Simulation summary

tetragonal copper iron oxide Cu5FeO4 (I-4m2, #119) / hybrid DFT (HSE06) / cell volume V (20 atoms) 358.6 Å³
AlTiS3 (Fddd) / r2SCAN+rVV10 / volume of the unit cell 1449 Å³ / number of formula units Z 16
trigonal As5P3 (P3m1, #156) / rVV10 / conventional cell volume 193.3 Å³ / number of atoms in the cell 8
Pd3CoPtNi5 (Pm) / DFT (r2SCAN) / unit cell volume 126.2 Å³ / number of formula units Z 1 / volume per atom 12.62 Å³
BiIn3Br6 (P21/c) / r2SCAN+rVV10 / volume of the conventional unit cell (20 atoms) 682.8 Å³
Ta4ReTe10 (Cm) / rVV10 / unit cell volume 830.5 Å³ / number of formula units Z 2
orthorhombic SiSe2 (Ibam, #72) / rVV10 (remark: doubtful: it relaxed to a cell whose proportions differ from the given one's by over 8%) / cell volume (Z = 4) 337.6 Å³
CaMn2Sb2 (P-3m1) / hybrid DFT (HSE06) / unit cell volume 135.6 Å³ / number of atoms in the cell 5
tetragonal barium scandium tantalum oxide Ba2ScTaO6 (P4/mmm, #123) / SevenNet-0 (machine-learned potential) / volume of the unit cell (10 atoms) 144.3 Å³
monoclinic vanadium telluride VTe2 (C2/m, #12) / r2SCAN+rVV10 / conventional cell volume 155.3 Å³ / number of atoms in the cell 6
CaY4Sb4Te (P63mc) / DFT (r2SCAN) / unit-cell volume 613.0 Å³ / number of atoms in the cell 20
orthorhombic Te (F222, #22) / DFT (PBE) / unit cell volume 1194 Å³ / number of atoms in the cell 36 / volume per atom 33.18 Å³